Computed values

When YRh6Si4 [P-6m2] is calculated with r2SCAN, the CIE L* is 77, the CIELAB a* is 2, the color parameter b* is 3 and the CIELAB chroma is 4.
When Sc4GeN3 [P63/mmc] is calculated with r2SCAN, the optical absorption per unit volume of a small spherical particle in water between 400 and 700 nm is 23 μm²/μm³ and the optical absorption per unit volume of a small spherical particle in water between 700 and 1350 nm is 8.3 μm²/μm³.
We ran r2SCAN on Al3O6Sr2 [I-43m] and found that its density is 2.88 g/cm3, its decomposition energy (negative if stable) is 28 meV per atom and its atomization energy per atom is 6.03 eV per atom.
When the (11-1) surface plane of jadeite (AlNaO6Si2) [C2/c] (terminated by NaO over SiO) is calculated with r2SCAN, the specific surface energy is 1.38 J m⁻².
When C3Cr4Fe3Sc2 [C2/c] is calculated with r2SCAN, the zz component of the Sc electric-field-gradient tensor in its principal axis system is 1.54 ×10²¹ V/m², the asymmetry parameter of the electric field gradient at Sc is 0.66, the absolute value of eQV_zz/h at the scandium nucleus is 8.20 MHz and the highest zero-field quadrupole resonance frequency of the Sc nuclei is 1.68 MHz.
When CrHfN3V [P3m1] is calculated with PBEsol, the net magnetization is 0.37 μB/atom.
When Cl5CsNaY [C2/c] is calculated with r2SCAN+rVV10, the absolute value of eQV_zz/h at the sodium nucleus is 2.00 MHz, the highest zero-field quadrupole resonance frequency of the Na nuclei is 1.03 MHz, the zz component of the Y electric-field-gradient tensor in its principal axis system is 3.94 ×10²¹ V/m² and the asymmetry parameter of the electric field gradient at Y is 0.28.
When ordered BaIn0.5Ga0.5 [Amm2] is calculated with r2SCAN, the heat of formation is -0.46 eV per atom.